DFT results

DFT-r2SCAN predicts that La2Pd4GeSb3 in P-4m2, No. 115 has an E_hull of 6 meV/atom, an atomization energy per atom of 4.53 eV per atom, a D(EF) of 0.41 per eV per atom, a bare Sommerfeld coefficient of 9.7 mJ/(mol K²), a theoretical density of 8.59 g/cm³ and a formation energy E_f calculated with spin–orbit coupling (SOC) of -0.945 eV per atom.
DFT-r2SCAN predicts that PdAu6Sn in P-6m2, No. 187 has an E_hull of 74 meV/atom, an atomization energy per atom of 3.54 eV per atom, a D(EF) of 0.31 per eV per atom, a bare Sommerfeld coefficient of 5.84 mJ/(mol K²), a theoretical density of 16.43 g/cm³ and a formation energy E_f calculated with spin–orbit coupling (SOC) of -0.048 eV per atom.